Mobile holes (h⁺) in alpha-Hg2MoO4 was studied in r2SCAN with spin–orbit coupling, where its 900 K Seebeck coefficient when doped to 1e+18 carriers per cubic centimeter equals 705 uV/K, its 900 K Seebeck coefficient when doped to 1e+19 carriers per cubic centimeter equals 507 uV/K, its 900 K Seebeck coefficient when doped to 1e+20 carriers per cubic centimeter equals 313 uV/K and its 900 K Seebeck coefficient when doped to 1e+21 carriers per cubic centimeter equals 138 uV/K.